1. ScLaBaO4 (Pnma, #62): a calculation of effective masses (r²SCAN on HSE06's structure, without spin-orbit coupling) energy separation to the next band at the valence band maximum 0.07 eV
2. Ti3GeO8 (C222, #21): a calculation of effective masses (r²SCAN on HSE06's structure, without spin-orbit coupling) energy separation to the next band at the valence band maximum 0.21 eV